Task: estimate the r²SCAN+rVV10 result for WSn$_{3}$S$_{3}$Se$_{5}$ (P3m1, #156).
Answer: volume of the unit cell (12 atoms) 284.5 Å³

Q: What does optB88-vdW give for zirconium silicon sulfide (P4/nmm, #129)?
A: The volume of the unit cell (6 atoms) is 103.1 Å³.